DFT results

With r²SCAN, we obtain for SnNi2O4 (Fd-3m, No. 227) (remark: not the ground state) a volume of the conventional unit cell (56 atoms) of 620.3 Å³ and a volume per atom of 11.08 Å³.

With SCAN, we obtain for Zr6Pb2C3Bi4 (C2/m, No. 12) a cell volume (Z = 2) of 678.6 Å³.

Calculations on Ni9TiZrY (R3m, No. 160) with HSE06 yield a unit cell volume (hexagonal axes) of 468.2 Å³ and a number of formula units Z of 3.

Calculations on In4AsPSb2 (Cm, No. 8) with r2SCAN0 yield a unit cell volume of 484.0 Å³, a number of formula units Z of 2 and a volume per atom of 30.25 Å³.

With r2SCAN+rVV10, we obtain for HgKO (I4/mmm, No. 139) a unit cell volume of 280.1 Å³ and a number of atoms in the cell of 12.

With r²SCAN, we obtain for BeLi2TeBr2 (R3m, No. 160) a cell volume V (hexagonal axes) of 435.2 Å³ and a number of formula units Z of 3.

With PBEsol, we obtain for AlTlPSb (P3m1, No. 156) a unit cell volume (Z = 1) of 112.6 Å³.

Calculations on ordered Sn0.5Ge1.5SiN4 (Pm, No. 6) with PBE yield a cell volume V of 176.3 Å³, a number of atoms in the cell of 14 and a volume per atom of 12.59 Å³.

With r²SCAN, we obtain for CuCaSrBa2 (P4/mmm, No. 123) a unit cell volume of 241.7 Å³ and a number of atoms in the cell of 5.

With PBEsol+U, we obtain for Zr3MgO (Pm-3m, No. 221) a cell volume of 88.93 Å³, a number of atoms in the cell of 5 and a volume per atom of 17.79 Å³.

Calculations on ZnCu2I4 (I-42m, No. 121) with r²SCAN yield a conventional cell volume (Z = 2) of 439.2 Å³.

With AM05, we obtain for TiSrN2 (P4/nmm, No. 129) a volume of the conventional unit cell (Z = 2) of 114.5 Å³.

Calculations on Al3Co8Cr4Ge (R-3m, No. 166) with r²SCAN yield a cell volume (hexagonal axes, 48 atoms) of 546.7 Å³.

Calculations on LaRu2B6 (Immm) with PBE yield a volume of the unit cell (18 atoms) of 186.5 Å³.

Calculations on AuAg3Ca4 (P4/mmm, No. 123) with r²SCAN yield a unit cell volume of 197.0 Å³ and a number of atoms in the cell of 8.

With non-SCC DFTB (tight binding), we obtain for Si5C3 (P3m1, No. 156) a unit cell volume (8 atoms) of 117.0 Å³ and a volume per atom of 14.62 Å³.

Calculations on Co3Zr2Si (R-3m, No. 166) with r²SCAN yield a cell volume (hexagonal axes) of 245.2 Å³ and a number of formula units Z of 3.

With PBEsol, we obtain for Cd2HgS3 (I-4m2) a cell volume (12 atoms) of 299.3 Å³ and a volume per atom of 24.94 Å³.

With LDA, we obtain for HfSi7C8 (P3m1, No. 156) a cell volume (16 atoms) of 172.6 Å³ and a volume per atom of 10.79 Å³.

Calculations on Cr2Ba3O7 (P-1, No. 2) with r2SCAN+U yield a unit cell volume of 331.2 Å³ and a number of atoms in the cell of 24.

Calculations on PdBaSb (P63/mmc, No. 194) with r²SCAN yield a cell volume V (6 atoms) of 181.4 Å³.

With r2SCAN+U, we obtain for IrFeO4 (Cmmm, No. 65) a conventional cell volume of 127.3 Å³ and a number of formula units Z of 2.

Calculations on Sn2Y3Ca3 (Pmmm, No. 47) with PBEsol yield a conventional cell volume (Z = 1) of 227.1 Å³.

With rigid-ion Morse (force field), we obtain for thortveitite-type Sc2Si2O7 a unit cell volume of 256.5 Å³ and a number of formula units Z of 2.

Calculations on SiSb2Te4 (R-3m, No. 166) with r2SCAN+rVV10 yield a unit-cell volume (hexagonal axes) of 637.9 Å³ and a number of atoms in the cell of 21.

Calculations on AgAl (R-3m, No. 166) with PBEsol yield a volume of the unit cell (hexagonal axes, Z = 3) of 97.23 Å³.

With PET-OMAD-S (machine-learned potential), we obtain for Ba5As3H (P63/mcm, No. 193) a cell volume of 563.2 Å³, a number of formula units Z of 2 and a volume per atom of 31.29 Å³.

Calculations on WSb2O6 (P21/c, No. 14) with r²SCAN yield a cell volume of 252.9 Å³, a number of atoms in the cell of 18 and a volume per atom of 14.05 Å³.

Calculations on Ba2CaUO6 (P21/c) with SevenNet-l3i5 (machine-learned potential) yield a unit cell volume of 337.5 Å³ and a number of atoms in the cell of 20.

With PBEsol, we obtain for NaCsTe (P4/nmm, No. 129) a volume of the unit cell of 234.2 Å³ and a number of atoms in the cell of 6.

With r2SCAN+rVV10, we obtain for YNi3Be2 (Cmmm) a unit cell volume of 147.8 Å³, a number of atoms in the cell of 12 and a volume per atom of 12.32 Å³.

With PBE, we obtain for PtIr3La2Si4 (P-4m2, No. 115) a cell volume (Z = 1) of 178.2 Å³.